PET-OMAD-S (machine-learned potential) gives Sr3SnSe4 (Cmmm) a wavenumber of the lowest-lying optical phonon at the Brillouin zone centre (negative if imaginary) of 48.63 cm⁻¹.